First-principles data

Q: What does DFT-LDA give for chalcopyrite copper indium telluride?
A: The conventional cell volume (Z = 4) is 467.2 Å³.

Q: What does PET-MAD-S 1.6+D3(BJ) (machine-learned potential) give for indium bismuthide [P4₂/mnm, tetragonal]?
A: The unit cell volume is 319.6 Å³ and the number of atoms in the cell is 8.